DFT results

compound	symmetry	method	lowest optical phonon at the zone centre (negative if imaginary) [cm⁻¹]	mean electronic relative permittivity	long-wavelength refractive index (mean over directions)	birefringence (extraordinary less ordinary index)	expt.
Sc2O3	R-3	PBEsol	191.8	4.566	2.137	-0.141	Sc2O3 (Ia-3): electronic permittivity 4 (from n squared); Sc2O3 (cubic, Ia-3): refractive index 1.964